formula & space group & method & result \\
\hline
Ti$_3$CSbN & #164 & r²SCAN & E$_f$ -1.10 eV per atom \\
GaLaSb$_2$ & #191 & r2SCAN+rVV10 & small-sphere absorption in water over the 400–700 nm range 16 μm²/μm³; small-sphere absorption in water over the 700–1350 nm range 5.0 μm²/μm³ \\